DFT results

[r²SCAN+rVV10] In₂O₂F₆ (Fmmm, orthorhombic): valence band effective density of states N_v at 300 K = 2.8e+21 cm^-3, E(VB) − E(VB−1) in the spin channel of the valence-band maximum = 0.00 eV, energy separation between the spin-up and spin-down valence-band maxima = 2.75 eV
[r²SCAN] Zn₂NiTi (F4̄3m, cubic): ⟨V_Bader⟩(Ti) = 10.2 Å^3, ⟨V_Bader⟩(Ni) = 15.2 Å^3, ⟨V_Bader⟩(Zn) = 13.6 Å^3
[r²SCAN+rVV10] C₁₂H₁₆Cl₆N₂O₃ (P2/c, monoclinic): N-site V_zz = 3.50 ×10²¹ V/m², electric field gradient asymmetry η at the nitrogen nucleus = 0.49, abs(C_Q) for N = 1.73 MHz, highest-frequency N NQR line = 1.51 MHz
[r²SCAN+rVV10] AuPClF₃ (Pnma, orthorhombic): bulk modulus = 15 GPa
[r²SCAN] Sr2Mg2Zn2Si3Ge (C2), on the lattice of Sr2Mg2Au2Si3Ge: calculated band gap = 0.00 eV
[r²SCAN] Zn₄Au₉Ag₂ (P3̄m1, trigonal): cell volume per atom = 17.5 A^3/atom
[r²SCAN+rVV10 with HSE06 band edges] Pm-3m BaSnO3(100) on I4/mmm Ba2SnO4(001), fit 2: valence band offset E_v(BaSnO₃) − E_v(Ba₂SnO₄) = -0.0730 eV, conduction band offset E_c(BaSnO₃) − E_c(Ba₂SnO₄) = -1.91 eV
[r²SCAN+rVV10] Pm-3m RuAl(110) on Fd-3m LaNi2(110): ideal work of separation (W_sep) = 3.66 J/m^2, d_min (film–substrate) = 2.35 Å, work function difference (RuAl minus LaNi₂) = 2.10 eV